Computed values

Formula & Symmetry & System & Theory & Remark & Result \\
\hline
cubic TmAu(110) deposited on tetragonal SnO(001) & - & - & r²SCAN+rVV10 & this method failed a lab check: work of separation & work of separation 0.96 J/m² \\
Cr1 Si4 V1 & P2, #3 & - & r2SCAN & - & unscreened plasma frequency 1.62 eV; rms electron group velocity at E$_F$ 2.12 ×10⁵ m/s; product of electrical resistivity ρ and carrier mean free path λ 51.8 ×10⁻¹⁶ Ω m²; smallest intraband plasma frequency 1.24 eV; maximum plasma frequency 2.16 eV; ρ × λ (best axis) 47.5 ×10⁻¹⁶ Ω m² \\
CsRb2Pb2F7 & C2/m & - & r2SCAN & - & cell volume per atom 22.8 Å³ per atom \\
Al1 Cr1 Mg1 O4 & Imma, #74 & - & r²SCAN+U and HSE06 & - & position of the strongest infrared absorption band 491 1/cm; intensity of the strongest IR band 636 km/mol; ΣI_IR 4776 km/mol; highest infrared-active longitudinal optical mode frequency 800 1/cm \\
ordered InP$_{0.6}$Sb$_{0.4}$(100) surface & C2, #5 & 19.4 Å film & HSE06 & - & surface ionisation energy 4.59 eV \\
InGa2Sb3 & Imm2 & - & PET-OMat-S (machine-learned potential) & - & lowest optical-branch frequency at the BZ center (negative for an imaginary mode) 43.68 1/cm; average lattice thermal conductivity at 300 K 10.42 W m-1 K-1; isotropic average of the lattice thermal conductivity tensor at 300 K in the absence of isotopic disorder 10.50 W m-1 K-1 \\
K3 O4 Re1 & I$\bar{4}$2m, #121 & - & HSE06 & - & calculated minimum direct band gap 3.47 eV; calculated E$_g$^SOC 3.40 eV; calculated spin-orbit-corrected direct band-gap energy 3.47 eV \\
ordered SrPd$_2$As$_{0.5}$P$_{1.5}$ & P$\bar{4}$m2, #115 & - & r2SCAN & - & wavelength at the reflectance minimum 400 nm; reflectivity at the dip 18 % \\
ordered In$_{0.5}$Ga$_{0.5}$F$_3$ & R$\bar{3}$, #148 & - & HSE06 & - & calculated electronic band gap 6.90 eV \\
Ag1 Cu1 In2 Te4 & I$\bar{4}$, #82 & at 4 GPa & HSE06 & - & calculated minimum direct band gap 1.193 eV \\
Al5 P3 Se3 & Pmm2, #25 & - & HSE06 & - & cell volume per atom 22.5 Å³ per atom \\
As2 O4 Zn1 & P2$_1$/c, #14 & - & r²SCAN+rVV10 & - & lattice vibrational free energy at 50 K 64 meV/atom; lattice vibrational free energy at 100 K 62 meV/atom; lattice vibrational free energy at 200 K 50 meV/atom; lattice vibrational free energy at 298 K 31 meV/atom; lattice vibrational free energy at 600 K -65 meV/atom; lattice vibrational free energy at 1000 K -247 meV/atom \\
O4 Si1 V2 & Fd$\bar{3}$m, #227 & at 600 K & r²SCAN+U & - & cubic-to-harmonic force ratio in percent at classical thermal displacements 21; four-phonon share of heat-carrying phonon scattering in per cent 7; tunnelling contribution as a percentage of thermal conductivity 4 \\
Cu1 Ni1 Y2 & P4/mmm, #123 & - & rev-vdW-DF2 & - & ΔE$_f$ -0.35 eV per atom \\
Au1 O2 Sb1 & R$\bar{3}$m, #166 & -3% biaxial strain in the (0001) plane & r2SCAN & - & strain energy 10.99 meV/atom; mean biaxial stress (tension positive) -3.245 GPa \\
Sr2SH2 & I4/mmm & - & PBEsol & - & conduction-band effective mass 0.46 m₀ \\